| crystal | space group | method | result |
|---|---|---|---|
| tetragonal Ir8 Ta1 | #139 | SG4 | volume of the conventional unit cell 258.4 Å³; number of formula units Z 2 |
| cubic As3 P1 V12 | #202 | DFT (PBEsol) | unit cell volume 804.0 Å³; number of formula units Z 4 |
| rhombohedral Al1 Ga1 Sb2 | #160 | r2SCAN meta-GGA | unit-cell volume (hexagonal axes) 349.9 Å³; number of formula units Z 3 |
| orthorhombic Ba1 Cu3 O4 | #65 | r2SCAN+rVV10 | unit-cell volume (16 atoms) 234.4 Å³; volume per atom 14.65 Å³ |
| Mg2Y2Pd8SnPb3 | Cm | r2SCAN meta-GGA | unit cell volume (Z = 2) 602.1 Å³; volume per atom 18.82 Å³ |
| Ba3Zr2S7 | I4/mmm | DFT (PBEsol) | cell volume 623.0 Å³; number of atoms in the cell 24 |
| Ge2SiP4 | I-42m | LAK | unit cell volume 294.8 Å³; number of formula units Z 2 |
| hexagonal ordered Na0.5Li0.5Te | #194 | r2SCAN meta-GGA | conventional cell volume (8 atoms) 229.7 Å³ |
| orthorhombic Cu2 Gd1 Te4 Y1 | #66 | r2SCAN meta-GGA | cell volume (32 atoms) 939.5 Å³ |
| rhombohedral Ba2 Ge1 Rh1 | #160 | r2SCAN meta-GGA | unit-cell volume (hexagonal axes, Z = 3) 453.4 Å³ |
| orthorhombic Mo1 Ru5 | #65 | SevenNet-0 (machine-learned potential) | unit-cell volume (Z = 2) 171.9 Å³ |
| Ta2O5 | Cmmm | PET-OMAD-S (machine-learned potential) | unit cell volume 192.9 Å³; number of atoms in the cell 14 |
| orthorhombic ordered MgS0.2Te0.8 | #44 | PET-OMAD-S (machine-learned potential) | cell volume V 616.0 Å³; number of atoms in the cell 20 |
| rhombohedral Fe1 Pd2 Sc4 Zn1 | #166 | r2SCAN meta-GGA | unit cell volume (hexagonal axes) 414.8 Å³; number of atoms in the cell 24 |
| hexagonal P1 Sb1 Sr2 Zn1 | #187 | r2SCAN meta-GGA | cell volume (5 atoms) 143.2 Å³; volume per atom 28.63 Å³ |
| monoclinic In1 O4 Os1 | #14 | r2SCAN meta-GGA | volume of the unit cell (12 atoms) 142.0 Å³ |